Calculated properties

We ran r2SCAN on tetragonal GaAlN₂ (P4/mmm, no. 123) and found that its volume of the unit cell (4 atoms) is 35.34 Å³. When In4Sn3O12 (P-1) is calculated with HSE06, the volume of the unit cell (38 atoms) is 460.2 Å³.